W4Si3Ge5 (space group Imm2); PET-OMAD-S (machine-learned potential); transverse sound velocity v_t of the polycrystalline aggregate: 3.613 km s⁻¹; Debye temperature from elastic constants: 488.8 K
TiMoCo (space group Imm2), lattice fixed to that of WMoCo; r2SCAN; transverse sound velocity v_t of the polycrystalline aggregate: 2.645 km s⁻¹; Debye temperature from elastic constants: 367.8 K
Y4SnSbS2 (space group P2/m); HSE06; transverse sound velocity v_t of the polycrystalline aggregate: 2.842 km s⁻¹; Debye temperature from elastic constants: 319.4 K
SrCaNi4F12 (space group C2/m); CHGNet 0.3.0+D3(BJ) (machine-learned potential); transverse sound velocity v_t of the polycrystalline aggregate: 2.108 km s⁻¹; Debye temperature from elastic constants: 296.9 K
Cd2HgS2Te (space group Cm); r2SCAN; transverse sound velocity v_t of the polycrystalline aggregate: 1.604 km s⁻¹; Debye temperature from elastic constants: 175.9 K
CsRb4I2Cl3 (space group Immm); HSE12s; transverse sound velocity v_t of the polycrystalline aggregate: 1.360 km s⁻¹; Debye temperature from elastic constants: 128.0 K
MgPbSeS (space group P1); PBEsol (remark: doubtful: it relaxed to a cell whose proportions differ from the given one's by over 8%); transverse sound velocity v_t of the polycrystalline aggregate: 1.493 km s⁻¹; Debye temperature from elastic constants: 169.8 K
MgTaRuCu (space group P4_222); PET-OMAD-S (machine-learned potential); transverse sound velocity v_t of the polycrystalline aggregate: 2.192 km s⁻¹; Debye temperature from elastic constants: 297.6 K
Mg3CdTa2Pd18 (space group I4mm); MACE-MPA-0 (machine-learned potential); transverse sound velocity v_t of the polycrystalline aggregate: 2.344 km s⁻¹; Debye temperature from elastic constants: 310.8 K
Fe3Co4Ge2 (space group P-3m1); PBEsol; transverse sound velocity v_t of the polycrystalline aggregate: 3.105 km s⁻¹; Debye temperature from elastic constants: 462.8 K
Zn4S2SeTe (space group Amm2); PBEsol+D3(BJ); transverse sound velocity v_t of the polycrystalline aggregate: 2.227 km s⁻¹; Debye temperature from elastic constants: 268.8 K
Co2FeSn (space group P4/mmm); HSE06; transverse sound velocity v_t of the polycrystalline aggregate: 3.150 km s⁻¹; Debye temperature from elastic constants: 435.3 K
La3Au3Al4Ga2 (space group Cm); PET-OMat-S (machine-learned potential); transverse sound velocity v_t of the polycrystalline aggregate: 2.225 km s⁻¹; Debye temperature from elastic constants: 260.8 K
CoPtCu6 (space group P-6m2); r2SCAN; transverse sound velocity v_t of the polycrystalline aggregate: 2.168 km s⁻¹; Debye temperature from elastic constants: 317.1 K
GaIn4BAs6 (space group Cm); PET-OMat-S+D3(BJ) (machine-learned potential); transverse sound velocity v_t of the polycrystalline aggregate: 2.232 km s⁻¹; Debye temperature from elastic constants: 254.7 K
Sc6AlGaO (space group F-43m); LDA; transverse sound velocity v_t of the polycrystalline aggregate: 3.568 km s⁻¹; Debye temperature from elastic constants: 453.4 K
Mg3Cd3Pt4Au2 (space group I4/mmm); PBEsol; transverse sound velocity v_t of the polycrystalline aggregate: 1.885 km s⁻¹; Debye temperature from elastic constants: 247.2 K
ScYO4 (space group Cm); PBEsol; transverse sound velocity v_t of the polycrystalline aggregate: 3.928 km s⁻¹; Debye temperature from elastic constants: 579.1 K
ReVB2 (space group Amm2); HSE06; transverse sound velocity v_t of the polycrystalline aggregate: 4.485 km s⁻¹; Debye temperature from elastic constants: 703.7 K
La4Se5S (space group P-1); PBEsol; transverse sound velocity v_t of the polycrystalline aggregate: 1.895 km s⁻¹; Debye temperature from elastic constants: 197.4 K
K3RbLi4Te4 (space group I4mm); PET-OMat-S (machine-learned potential); transverse sound velocity v_t of the polycrystalline aggregate: 1.898 km s⁻¹; Debye temperature from elastic constants: 199.3 K
Ga4Si2SeS (space group I-4); PET-OMat-S (machine-learned potential); transverse sound velocity v_t of the polycrystalline aggregate: 3.015 km s⁻¹; Debye temperature from elastic constants: 349.3 K
Zr8Au4ZnHg3 (space group Immm); PET-OMAD-S (machine-learned potential); transverse sound velocity v_t of the polycrystalline aggregate: 1.692 km s⁻¹; Debye temperature from elastic constants: 211.6 K